Calculated properties

Task: estimate the r²SCAN with spin–orbit coupling result for La2CuS4 in P21/c.
Answer: thermoelectric power of the undoped crystal at 900 K with density-of-states scattering 508 μV K⁻¹

Task: estimate the HSE06 with spin–orbit coupling result for Bi2MgTe4 in R-3m.
Answer: thermoelectric power of the undoped crystal at room temperature with density-of-states scattering -194 μV K⁻¹, thermoelectric power of the undoped crystal at 600 K with density-of-states scattering -136 μV K⁻¹ and thermoelectric power of the undoped crystal at 900 K with density-of-states scattering -100 μV K⁻¹

Task: estimate the HSE06 with spin–orbit coupling result for TlCu3Se2 in C2/m.
Answer: thermoelectric power of the undoped crystal at room temperature with density-of-states scattering -633 μV K⁻¹, thermoelectric power of the undoped crystal at 600 K with density-of-states scattering -342 μV K⁻¹ and thermoelectric power of the undoped crystal at 900 K with density-of-states scattering -240 μV K⁻¹

Q: What does r²SCAN with spin–orbit coupling give for RhTaO4 in I41md (remark: The undoped crystal's own electrons and holes change the coefficient by 10 μV/K or more up to 10¹⁸ per cm³ at 900 K, and the second set's often at heavier doping and lower temperature too. Those values hang on the gap, and on giving electrons and holes the same relaxation time. r2SCAN usually makes a gap too narrow. HSE06 gives these bands a gap of 2.72 eV)?
A: The thermoelectric power of the undoped crystal at 600 K with density-of-states scattering is 470 μV K⁻¹ and the thermoelectric power of the undoped crystal at 900 K with density-of-states scattering is 318 μV K⁻¹.

Task: estimate the r²SCAN with spin–orbit coupling result for Sr4BiAsO in I4mm.
Answer: thermoelectric power of the undoped crystal at 600 K with density-of-states scattering -556 μV K⁻¹ and thermoelectric power of the undoped crystal at 900 K with density-of-states scattering -364 μV K⁻¹

Task: estimate the r²SCAN with spin–orbit coupling result for Cd4SeS3 in Pmn21.
Answer: thermoelectric power of the undoped crystal at 900 K with density-of-states scattering -817 μV K⁻¹

Q: What does HSE06 with spin–orbit coupling give for Ni3InN in Pm-3m?
A: The thermoelectric power of the undoped crystal at room temperature with density-of-states scattering is -2 μV K⁻¹, the thermoelectric power of the undoped crystal at 600 K with density-of-states scattering is -4 μV K⁻¹ and the thermoelectric power of the undoped crystal at 900 K with density-of-states scattering is -8 μV K⁻¹.

Q: What does r²SCAN with spin–orbit coupling give for AgZn2GaSe4 in Pm (remark: The undoped crystal's own electrons and holes change the coefficient by 10 μV/K or more up to 10¹⁹ per cm³ at 300 K, up to 10²⁰ at 600 K and up to 10²⁰ at 900 K, and the second set's often at heavier doping and lower temperature too. Those values, of which some even have their sign reversed, hang on the gap, and on giving electrons and holes the same relaxation time. r2SCAN usually makes a gap too narrow. HSE06 gives these bands a gap of 0.53 eV)?
A: The thermoelectric power of the undoped crystal at room temperature with density-of-states scattering is -101 μV K⁻¹, the thermoelectric power of the undoped crystal at 600 K with density-of-states scattering is -81 μV K⁻¹ and the thermoelectric power of the undoped crystal at 900 K with density-of-states scattering is -73 μV K⁻¹.

Q: What does HSE06 with spin–orbit coupling give for tungstenite (WS2) in P63/mmc?
A: The thermoelectric power of the undoped crystal at 900 K with density-of-states scattering is 742 μV K⁻¹.

Q: What does r²SCAN with spin–orbit coupling give for WCoB in Pnma (remark: The undoped crystal's own electrons and holes change the coefficient by 10 μV/K or more up to 10²¹ per cm³ at 300 K, up to 10²¹ at 600 K and up to 10²¹ at 900 K, and the second set's often at heavier doping and lower temperature too. Those values, of which some even have their sign reversed, hang on the overlap, and on giving electrons and holes the same relaxation time. r2SCAN can close a real gap. HSE06 gives these bands no gap)?
A: The thermoelectric power of the undoped crystal at room temperature with density-of-states scattering is -2 μV K⁻¹, the thermoelectric power of the undoped crystal at 600 K with density-of-states scattering is -8 μV K⁻¹ and the thermoelectric power of the undoped crystal at 900 K with density-of-states scattering is -11 μV K⁻¹.

Q: What does r²SCAN with spin–orbit coupling give for CsMo3Se3 in P63/m (remark: The undoped crystal's own electrons and holes change the coefficient by 10 μV/K or more up to 10²⁰ per cm³ at 300 K, up to 10²⁰ at 600 K and up to 10²⁰ at 900 K, and the second set's often at heavier doping and lower temperature too. Those values, of which some even have their sign reversed, hang on the gap, and on giving electrons and holes the same relaxation time. r2SCAN usually makes a gap too narrow. HSE06 gives these bands a gap of 0.02 eV)?
A: The thermoelectric power of the undoped crystal at room temperature with density-of-states scattering is -4 μV K⁻¹, the thermoelectric power of the undoped crystal at 600 K with density-of-states scattering is -1 μV K⁻¹ and the thermoelectric power of the undoped crystal at 900 K with density-of-states scattering is 2 μV K⁻¹.

Task: estimate the r²SCAN with spin–orbit coupling result for HgCrO4 in Cmcm.
Answer: thermoelectric power of the undoped crystal at 900 K with density-of-states scattering -254 μV K⁻¹

Task: estimate the HSE06 with spin–orbit coupling result for AgZnGaTe3 in Cm.
Answer: thermoelectric power of the undoped crystal at 600 K with density-of-states scattering -643 μV K⁻¹ and thermoelectric power of the undoped crystal at 900 K with density-of-states scattering -416 μV K⁻¹

Q: What does HSE06 with spin–orbit coupling give for MgHg2CdSe4 in I-42m?
A: The thermoelectric power of the undoped crystal at 600 K with density-of-states scattering is -859 μV K⁻¹ and the thermoelectric power of the undoped crystal at 900 K with density-of-states scattering is -565 μV K⁻¹.

Task: estimate the HSE06 with spin–orbit coupling result for ScSbSe3 in P21/m.
Answer: thermoelectric power of the undoped crystal at 600 K with density-of-states scattering 450 μV K⁻¹ and thermoelectric power of the undoped crystal at 900 K with density-of-states scattering 294 μV K⁻¹

Q: What does r²SCAN with spin–orbit coupling give for LaAg2BiS4 in P2/m (remark: The undoped crystal's own electrons and holes change the coefficient by 10 μV/K or more up to 10¹⁹ per cm³ at 900 K, and the second set's often at heavier doping and lower temperature too. Those values hang on the gap, and on giving electrons and holes the same relaxation time. r2SCAN usually makes a gap too narrow. HSE06 gives these bands a gap of 1.05 eV)?
A: The thermoelectric power of the undoped crystal at 600 K with density-of-states scattering is -225 μV K⁻¹ and the thermoelectric power of the undoped crystal at 900 K with density-of-states scattering is -202 μV K⁻¹.

Task: estimate the HSE06 with spin–orbit coupling result for YSc2N3 in P-3m1.
Answer: thermoelectric power of the undoped crystal at 600 K with density-of-states scattering -372 μV K⁻¹ and thermoelectric power of the undoped crystal at 900 K with density-of-states scattering -305 μV K⁻¹

Q: What does r²SCAN with spin–orbit coupling give for TiCoP in Pnma (remark: The undoped crystal's own electrons and holes change the coefficient by 10 μV/K or more up to 10²¹ per cm³ at 300 K, up to 10²¹ at 600 K and up to 10²¹ at 900 K, and the second set's often at heavier doping and lower temperature too. Those values, of which some even have their sign reversed, hang on the overlap, and on giving electrons and holes the same relaxation time. r2SCAN can close a real gap. HSE06 gives these bands no gap)?
A: The thermoelectric power of the undoped crystal at room temperature with density-of-states scattering is -55 μV K⁻¹, the thermoelectric power of the undoped crystal at 600 K with density-of-states scattering is -50 μV K⁻¹ and the thermoelectric power of the undoped crystal at 900 K with density-of-states scattering is -38 μV K⁻¹.

Q: What does r²SCAN with spin–orbit coupling give for Ca2AgTaO6 in P21/m (remark: The undoped crystal's own electrons and holes change the coefficient by 10 μV/K or more up to 10¹⁸ per cm³ at 600 K and up to 10¹⁹ at 900 K, and the second set's often at heavier doping and lower temperature too. Those values, of which some even have their sign reversed, hang on the gap, and on giving electrons and holes the same relaxation time. r2SCAN usually makes a gap too narrow. HSE06 gives these bands a gap of 1.67 eV)?
A: The thermoelectric power of the undoped crystal at 600 K with density-of-states scattering is -501 μV K⁻¹ and the thermoelectric power of the undoped crystal at 900 K with density-of-states scattering is -395 μV K⁻¹.

Task: estimate the r²SCAN with spin–orbit coupling result for c-Zr3N4 in I-43d (remark: The undoped crystal's own electrons and holes change the coefficient by 10 μV/K or more up to 10¹⁸ per cm³ at 900 K, and the second set's often at heavier doping and lower temperature too. Those values hang on the gap, and on giving electrons and holes the same relaxation time. r2SCAN usually makes a gap too narrow. HSE06 gives these bands a gap of 1.53 eV).
Answer: thermoelectric power of the undoped crystal at 600 K with density-of-states scattering -661 μV K⁻¹ and thermoelectric power of the undoped crystal at 900 K with density-of-states scattering -467 μV K⁻¹

Q: What does HSE06 with spin–orbit coupling give for B2 HfOs?
A: The thermoelectric power of the undoped crystal at room temperature with density-of-states scattering is 3 μV K⁻¹, the thermoelectric power of the undoped crystal at 600 K with density-of-states scattering is 6 μV K⁻¹ and the thermoelectric power of the undoped crystal at 900 K with density-of-states scattering is 9 μV K⁻¹.

Task: estimate the HSE06 with spin–orbit coupling result for monoclinic As2Se3.
Answer: thermoelectric power of the undoped crystal at 900 K with density-of-states scattering 273 μV K⁻¹

Q: What does r²SCAN with spin–orbit coupling give for anti-Ruddlesden-Popper Ca4Sb2O in I4/mmm?
A: The thermoelectric power of the undoped crystal at 600 K with density-of-states scattering is -589 μV K⁻¹ and the thermoelectric power of the undoped crystal at 900 K with density-of-states scattering is -407 μV K⁻¹.

Q: What does r²SCAN with spin–orbit coupling give for ordered Sc2Se2.5S0.5 in C2/m (remark: The undoped crystal's own electrons and holes change the coefficient by 10 μV/K or more up to 10²⁰ per cm³ at 300 K, up to 10²⁰ at 600 K and up to 10²¹ at 900 K, and the second set's often at heavier doping and lower temperature too. Those values, of which some even have their sign reversed, hang on the overlap, and on giving electrons and holes the same relaxation time. r2SCAN can close a real gap. HSE06 gives these bands a gap of 0.40 eV)?
A: The thermoelectric power of the undoped crystal at room temperature with density-of-states scattering is -47 μV K⁻¹, the thermoelectric power of the undoped crystal at 600 K with density-of-states scattering is -79 μV K⁻¹ and the thermoelectric power of the undoped crystal at 900 K with density-of-states scattering is -92 μV K⁻¹.